First-principles data

At the HSE06 hybrid DFT level, the Hf vacancy (VHf) in Hf2 N2 Se1 [#194] shows a transition level ε(4−/3−) measured from the VBM of 0.60 eV and a transition level ε(4−/3−) measured down from the CBM of 0.87 eV.